HSE06 gives K2NaAgF4 [P2/m] a calculated minimum vertical gap between the valence and conduction bands of 4.64 eV and a bandgap calculated with spin–orbit coupling (SOC) of 4.47 eV.
HSE06 gives Hf$_{3}$Ca$_{2}$O$_{8}$ [C2/m] a calculated minimum vertical gap between the valence and conduction bands of 5.98 eV, a bandgap calculated with spin–orbit coupling (SOC) of 5.84 eV, a density ρ of 6.71 g/cm3 and an E$_{hull}$ (compound itself excluded from the hull) of 44 meV atom⁻¹.
HSE06 gives NiMg$_{2}$Na$_{2}$H$_{6}$ [Pnma] a calculated minimum vertical gap between the valence and conduction bands of 2.60 eV and a bandgap calculated with spin–orbit coupling (SOC) of 2.60 eV.
HSE06 gives Ca$_{2}$VO$_{7}$As [Cm] a calculated minimum vertical gap between the valence and conduction bands of 5.38 eV and a bandgap calculated with spin–orbit coupling (SOC) of 5.28 eV.